First-principles data

CuAu6Al2 (space group Fmmm), (010) face | DFT-r2SCAN | E_ads(H) from r2SCAN 0.03 eV | r2SCAN-calculated adsorption energy E_ads for CO -0.47 eV | r2SCAN adsorption energy of H relative to that of CO 0.50 eV
ScTaC (space group P-3m1), (0001) surface, slab: large | DFT-r2SCAN | E_ads(H) from r2SCAN -1.521 eV